Q: What does HSE06 give for orthorhombic Mg₄Cd₅HgTe₁₀ [C222]?
A: The conventional cell volume is 1388 Å³ and the number of formula units Z is 2.

Q: What does PET-OMat-S (machine-learned potential) give for hexagonal MgZr₃C₂ [P6₃/mmc]?
A: The conventional cell volume (Z = 2) is 205.0 Å³ and the volume per atom is 17.09 Å³.

Q: What does PET-MAD-S 1.6 (machine-learned potential) give for monoclinic CaZnSi [C2/m]?
A: The conventional cell volume is 236.2 Å³ and the number of atoms in the cell is 12.

Task: estimate the PBEsol result for MnPt2Al [P4/mmm] (remark: not the ground state).
Answer: conventional cell volume (4 atoms) 57.05 Å³

Task: estimate the r2SCAN result for monoclinic lithium metagermanate [C2/m].
Answer: conventional cell volume (24 atoms) 200.9 Å³

Task: estimate the rMS-RPBEl result for tetragonal PdAl₂Se₄ [I4̄2m].
Answer: conventional cell volume (Z = 2) 345.6 Å³

Q: What does r2SCAN give for melilite-type Ba₂MnSi₂O₇?
A: The conventional cell volume is 374.6 Å³, the number of atoms in the cell is 24 and the volume per atom is 15.61 Å³.

Q: What does r2SCAN give for tetragonal Li₂LuPd₂ [I4/mmm]?
A: The conventional cell volume (10 atoms) is 173.5 Å³ and the volume per atom is 17.35 Å³.

Q: What does r²SCAN+rVV10 give for LaGeP2 [P1]?
A: The conventional cell volume is 357.6 Å³ and the number of atoms in the cell is 16.

Task: estimate the vdW-DF-cx result for alpha-dibismuth tritelluride.
Answer: conventional cell volume (hexagonal axes, Z = 3) 509.1 Å³

Q: What does LDA give for cubic CaLaCdCu [F4̄3m]?
A: The conventional cell volume is 385.9 Å³ and the number of atoms in the cell is 16.

Q: What does LC-ωPBE give for Mg2CdZnTe4 [I-42m]?
A: The conventional cell volume is 504.3 Å³ and the number of formula units Z is 2.

Task: estimate the r²SCAN+rVV10 result for cubic Laves phase GdMg₂.
Answer: conventional cell volume (24 atoms) 633.4 Å³ and volume per atom 26.39 Å³

Task: estimate the MACE-MPA-0 (machine-learned potential) result for trigonal InAlAsBi [P3m1].
Answer: conventional cell volume 123.3 Å³, number of formula units Z 1 and volume per atom 30.83 Å³

Task: estimate the r²SCAN+rVV10 result for monoclinic Rb₆I₃Br₂Cl [C2/m].
Answer: conventional cell volume (Z = 2) 1038 Å³

Task: estimate the WC result for orthorhombic Rb₂PdF₃Cl [Amm2].
Answer: conventional cell volume 314.6 Å³ and number of atoms in the cell 14

Q: What does r2SCAN give for orthorhombic YAgNi [Imma]?
A: The conventional cell volume is 218.0 Å³ and the number of atoms in the cell is 12.

Q: What does PBEsol give for tetragonal Mo₃IrPt₂ [P4/mmm]?
A: The conventional cell volume (Z = 1) is 88.73 Å³ and the volume per atom is 14.79 Å³.

Task: estimate the r2SCAN result for BaRuZnP [P4/nmm].
Answer: conventional cell volume (Z = 2) 191.2 Å³

Task: estimate the PET-OMat-S (machine-learned potential) result for RbNa2Bi [Pmmn].
Answer: conventional cell volume (Z = 2) 319.7 Å³ and volume per atom 39.96 Å³

Task: estimate the MACE-MPA-0 (machine-learned potential) result for orthorhombic ZrHfSiGe [Pmmm].
Answer: conventional cell volume 74.76 Å³, number of formula units Z 1 and volume per atom 18.69 Å³

Q: What does r2SCAN give for hexagonal tungsten triselenide [P6/mmm]?
A: The conventional cell volume (12 atoms) is 386.1 Å³.

Task: estimate the PBEsol result for triclinic Ag₂CdGeSe₂S₂ [P1].
Answer: conventional cell volume (Z = 1) 191.1 Å³ and volume per atom 23.88 Å³

Task: estimate the r2SCAN result for Ba10V6O25 [P-6].
Answer: conventional cell volume (Z = 1) 749.1 Å³ and volume per atom 18.27 Å³